Calculated properties

Within r2SCAN meta-GGA, hexagonal MnNiGa (P6_3/mmc) is found to have an ωp of 5.99 eV, an rms band velocity at the Fermi level of 6.73 ×10⁵ m/s, a ρ0λ product of 9.66 ×10⁻¹⁶ Ω m², a lowest Drude plasma frequency of 5.90 eV, a max. plasma freq. of 6.18 eV and a resistivity scaling figure of merit ρλ for the best axis of 8.41 ×10⁻¹⁶ Ω m².